| formula | symmetry | method | result |
|---|---|---|---|
| FeNaF6 | No. 102 | r2SCAN+U | unit-cell volume (Z = 2) 230.4 Å³ |
| Mn4B3C | No. 6 | r2SCAN meta-GGA | unit-cell volume 65.92 Å³; number of atoms in the cell 8 |
| Li2CdO2 | P-4m2 | r2SCAN+D4 | unit-cell volume (Z = 1) 54.90 Å³; volume per atom 10.98 Å³ |
| TaHfGeAs3 | No. 25 | DFT (PBEsol) | unit-cell volume (6 atoms) 105.4 Å³ |
| Zn2TaN3 | Cmc21 | r2SCANh | unit-cell volume (Z = 4) 301.4 Å³ |
| NiTaZrSi3 | No. 38 | r2SCAN-L | unit-cell volume 186.9 Å³; number of atoms in the cell 12 |
| stibioclaudetite (SbAsO3) | - | MACE-MPA-0+D3(BJ) (machine-learned potential) | unit-cell volume (20 atoms) 329.2 Å³ |
| HgKAsO4 | No. 82 | r2SCAN meta-GGA | unit-cell volume (Z = 2) 272.7 Å³; volume per atom 19.48 Å³ |
| InB5N3P3 | Amm2 | DFT-LDA | unit-cell volume 310.0 Å³; number of atoms in the cell 24 |
| SiSn | F-43m | WC | unit-cell volume 215.4 Å³; number of formula units Z 4 |
| Al2GaTi | No. 139 | PET-OMat-S (machine-learned potential) | unit-cell volume 127.4 Å³; number of formula units Z 2 |
| CuZr2Ge | No. 123 | MACE-MPA-0 (machine-learned potential) | unit-cell volume 71.10 Å³; number of atoms in the cell 4 |